(100)-oriented Cs3AgF4 surface [Immm], 6.0 Å slab
functional: SevenNet-0 (machine-learned potential)
surface energy σ: 0.3 J/m2

(010)-oriented MgZn2O3 surface [Cc], 14.5 Å slab
functional: r²SCAN
surface energy σ: 1.3 J/m2

(10-10)-oriented NbMo2 surface [P-3m1], 15.5 Å slab
functional: mBEEF
remark: doubtful: it includes the strain energy of another functional's geometry
surface energy σ: 2.9 J/m2

Zn2SiS4 [I-4], (001) surface
functional: r²SCAN
surface energy σ: 0.6 J/m2

(0001)-oriented RbMo3Se3 surface [P6_3/m], 8.9 Å slab
functional: GGA-PBEsol
surface energy σ: 1.0 J/m2

(104)-oriented FeNi4Zn3 surface [P4/mmm]
functional: r²SCAN
surface energy σ: 1.8 J/m2

(201)-oriented Ra2AuI3 surface [P2_1/m]
functional: r2SCAN+rVV10
surface energy σ: 0.3 J/m2

(203)-oriented Ba6SrBi3F8 surface [P4/mmm]
functional: r2SCAN+rVV10
remark: perhaps lowered by a distortion
surface energy σ: 0.6 J/m2

(211)-oriented DyV2Ga4 surface [I4/mmm]
functional: r²SCAN
surface energy σ: 1.5 J/m2

Y2ScIn3Se6 [C2/m], (010) surface, 18.0 Å film
functional: GGA-PBEsol
surface energy σ: 0.7 J/m2

(113)-oriented ZrZn2Al surface [P4/mmm]
functional: r²SCAN
surface energy σ: 1.9 J/m2

(010)-oriented Rb32ThTi7O32 surface [P1]
functional: r²SCAN
surface energy σ: 0.5 J/m2

(110)-oriented Ca3Mn2O7 surface [Cmc2_1], O (out of CaO) termination above Ca (out of CaO) and O
functional: r2SCAN+U
surface energy σ: 1.4 J/m2

(0001)-oriented Ca2RhZn3 surface [R-3m], a half layer of Rh termination above Ca
functional: r²SCAN
surface energy σ: 1.0 J/m2

(110)-oriented Ce3Ga surface [Pm-3m], a half layer of Ce termination above CeGa
functional: r²SCAN
surface energy σ: 1.1 J/m2

(010)-oriented ZnMn4FeN6 surface [C2/m]
functional: r²SCAN
surface energy σ: 0.9 J/m2